Task: estimate the r2SCAN+rVV10 result for rutile-type SnO<sub>2</sub>(110) with an AgMg(110) overlayer (remark: this method failed its lab check).
Answer: separation work 2.01 J/m^2, W<sub>ad</sub> (capped at 2γ_metal) 2.01 J/m^2 and equilibrium contact angle 32 °

Q: What does r2SCAN+rVV10 give for C2/c Cu6Sn5(110) on Fm-3m SrS(100) (remark: this method failed a lab check: work of separation)?
A: The ideal work of separation (W<sub>sep</sub>) is 0.745 J/m^2.

Q: What does r2SCAN+rVV10 give for I4/mcm CuAl2(110) on F-43m NbFeSb(110) (remark: this method failed a lab check: work of separation)?
A: The ideal work of separation (W<sub>sep</sub>) is 2.63 J/m^2.

Task: estimate the r2SCAN+rVV10 result for anti-CdI2-type Ta<sub>2</sub>C(01−12) with a Zn(0001) overlayer.
Answer: separation work 3.03 J/m^2, W<sub>ad</sub> (capped at 2γ_metal) 1.15 J/m^2, equilibrium contact angle 0 ° and equilibrium interfacial distance d<sub>0</sub> 1.76 angstrom

Task: estimate the r2SCAN+rVV10 result for a film of cubic NiAl(110) on cubic GaN(110) (remark: this method failed a lab check: work of separation).
Answer: ideal work of separation (W<sub>sep</sub>) 1.89 J/m^2

Q: What does r2SCAN+rVV10 give for Fm-3m CaO(100) on Fm-3m NaH(100)?
A: The ideal work of separation (W<sub>sep</sub>) is 1.03 J/m^2, the shortest interfacial contact distance is 2.39 angstrom and the interfacial dipole energy is -0.279 eV.

Task: estimate the r2SCAN+rVV10 result for a film of orthorhombic YGe(010) on rhombohedral BaTiO<sub>3</sub>(11-20) (remark: this method failed a lab check: work of separation).
Answer: ideal work of separation (W<sub>sep</sub>) 1.47 J/m^2

Task: estimate the r2SCAN+rVV10 result for F-43m InP(100) on I-4 Cu2ZnSnSe4(001), fit 2.
Answer: ideal work of separation (W<sub>sep</sub>) 1.89 J/m^2 and shortest interfacial contact distance 2.22 angstrom

Q: What does r2SCAN+rVV10 give for zircon-type YPO<sub>4</sub>(100) with a Pb(111) overlayer (remark: this method failed a lab check: a work of adhesion's change between two substrates)?
A: The separation work is 0.46 J/m^2, the W<sub>ad</sub> (capped at 2γ_metal) is 0.46 J/m^2 and the equilibrium contact angle is 90 °.

Task: estimate the r2SCAN+rVV10 result for a film of bcc Ta(100) on rock-salt TbN(100) (remark: this method failed a lab check: work of separation).
Answer: ideal work of separation (W<sub>sep</sub>) 2.09 J/m^2

Q: What does r2SCAN+rVV10 give for Ag(111) on Mo2C(111) (ζ-Fe2N structure)?
A: The separation work is 2.37 J/m^2, the W<sub>ad</sub> (capped at 2γ_metal) is 2.37 J/m^2, the equilibrium contact angle is 24 ° and the equilibrium interfacial distance d<sub>0</sub> is 1.68 angstrom.

Task: estimate the r2SCAN+rVV10 result for Fm-3m SrF2(111) on R-3m KLaS2(0001).
Answer: ideal work of separation (W<sub>sep</sub>) 0.41 J/m^2, shortest interfacial contact distance 2.69 angstrom and interfacial dipole energy 1.44 eV

Q: What does r2SCAN+rVV10 give for a film of orthorhombic Pd<sub>2</sub>B(101) on tetragonal SnO(001) (remark: this method failed a lab check: work of separation)?
A: The ideal work of separation (W<sub>sep</sub>) is 1.44 J/m^2.

Q: What does r2SCAN+rVV10 give for SiC(11−20) (4H type) with an AgMg(110) overlayer (remark: this method failed its lab check)?
A: The separation work is 2.02 J/m^2, the W<sub>ad</sub> (capped at 2γ_metal) is 2.02 J/m^2 and the equilibrium contact angle is 32 °.

Q: What does r2SCAN+rVV10 give for a film of trigonal SnSe<sub>2</sub>(0001) on cubic AlAs(111)A?
A: The ideal work of separation (W<sub>sep</sub>) is 1.22 J/m^2, the shortest interfacial contact distance is 2.37 angstrom and the interfacial dipole energy is 0.457 eV.

Q: What does r2SCAN+rVV10 give for a film of tetragonal TaO<sub>2</sub>(110) on hexagonal LaZn<sub>5</sub>(0001)?
A: The ideal work of separation (W<sub>sep</sub>) is 1.62 J/m^2, the shortest interfacial contact distance is 1.99 angstrom and the ΔΦ (film relative to the substrate) is -0.322 eV.

Q: What does r2SCAN+rVV10 give for a film of cubic HfN(100) on orthorhombic W<sub>2</sub>C(111)?
A: The ideal work of separation (W<sub>sep</sub>) is 3.64 J/m^2, the shortest interfacial contact distance is 2.10 angstrom and the ΔΦ (film relative to the substrate) is -2.23 eV.

Task: estimate the r2SCAN+rVV10 result for F-43m InSb(110) on Amm2 BaTiO3(010).
Answer: ideal work of separation (W<sub>sep</sub>) 0.600 J/m^2, shortest interfacial contact distance 2.14 angstrom and interfacial dipole energy 0.651 eV

Task: estimate the r2SCAN+rVV10 result for a film of trigonal Se(10-10) on orthorhombic RbO(013), coincidence cell 2.
Answer: ideal work of separation (W<sub>sep</sub>) 0.353 J/m^2, shortest interfacial contact distance 2.73 angstrom and interfacial dipole energy 2.98 eV

Task: estimate the r2SCAN+rVV10 result for a film of cubic SrMg(100) on cubic TaC(100).
Answer: ideal work of separation (W<sub>sep</sub>) 1.75 J/m^2, shortest interfacial contact distance 2.12 angstrom and ΔΦ (film relative to the substrate) -0.74 eV

Q: What does r2SCAN+rVV10 give for a film of cubic GaN(100) on orthorhombic Ba<sub>2</sub>PdF<sub>6</sub>(100)?
A: The ideal work of separation (W<sub>sep</sub>) is 2.65 J/m^2, the shortest interfacial contact distance is 1.99 angstrom and the interfacial dipole energy is 1.00 eV.

Task: estimate the r2SCAN+rVV10 result for a film of hexagonal MoSe<sub>2</sub>(0001) on rhombohedral Ba<sub>3</sub>Nb<sub>2</sub>O<sub>8</sub>(01-12), coincidence cell 3.
Answer: ideal work of separation (W<sub>sep</sub>) 0.305 J/m^2, shortest interfacial contact distance 3.03 angstrom and interfacial dipole energy 0.437 eV

Q: What does r2SCAN+rVV10 give for Fm-3m BaF2(110) on Fm-3m Xe(110), fit 2?
A: The ideal work of separation (W<sub>sep</sub>) is 0.176 J/m^2, the shortest interfacial contact distance is 3.56 angstrom and the interfacial dipole energy is -0.167 eV.

Task: estimate the r2SCAN+rVV10 result for a film of cubic FeNi<sub>3</sub>(110) on cubic AgSbF<sub>6</sub>(110) (remark: this method failed a lab check: work of separation).
Answer: ideal work of separation (W<sub>sep</sub>) 1.91 J/m^2

Q: What does r2SCAN+rVV10 give for a film of SiC(110) (F-43m) on hexagonal BeO(11-20)?
A: The ideal work of separation (W<sub>sep</sub>) is 0.75 J/m^2, the shortest interfacial contact distance is 1.68 angstrom and the interfacial dipole energy is 1.43 eV.

Task: estimate the r2SCAN+rVV10 result for a film of cubic ZnS(111)A on trigonal Er<sub>2</sub>O<sub>2</sub>Se(0001).
Answer: ideal work of separation (W<sub>sep</sub>) 1.26 J/m^2, shortest interfacial contact distance 2.05 angstrom and interfacial dipole energy 0.50 eV

Q: What does r2SCAN+rVV10 give for a film of cubic YPd<sub>3</sub>(111) on monoclinic Ta<sub>2</sub>O<sub>5</sub>(100) (remark: this method failed a lab check: work of separation)?
A: The ideal work of separation (W<sub>sep</sub>) is 1.39 J/m^2.

Task: estimate the r2SCAN+rVV10 result for a film of rhombohedral PdCoO<sub>2</sub>(01-12) on fcc Cu(110), coincidence cell 3.
Answer: ideal work of separation (W<sub>sep</sub>) 2.11 J/m^2, shortest interfacial contact distance 1.98 angstrom and ΔΦ (film relative to the substrate) 0.461 eV

Q: What does r2SCAN+rVV10 give for Fm-3m Li2O(111) on F-43m BAs(111)B?
A: The ideal work of separation (W<sub>sep</sub>) is 1.98 J/m^2, the shortest interfacial contact distance is 1.37 angstrom and the interfacial dipole energy is -4.69 eV.

Q: What does r2SCAN+rVV10 give for a film of tetragonal Bi<sub>2</sub>OS<sub>2</sub>(001) on cubic InSb(110)?
A: The ideal work of separation (W<sub>sep</sub>) is 0.26 J/m^2, the shortest interfacial contact distance is 3.56 angstrom and the interfacial dipole energy is 0.14 eV.

Task: estimate the r2SCAN+rVV10 result for I4/mmm Ba2ZrO4(001) on Pm-3m BaZrO3(100).
Answer: ideal work of separation (W<sub>sep</sub>) 2.78 J/m^2, shortest interfacial contact distance 2.09 angstrom and interfacial dipole energy -1.58 eV

Task: estimate the r2SCAN+rVV10 result for a film of body-centered tetragonal In(101) on hexagonal InGaO<sub>3</sub>(0001) (remark: this method failed a lab check: work of separation).
Answer: ideal work of separation (W<sub>sep</sub>) 0.642 J/m^2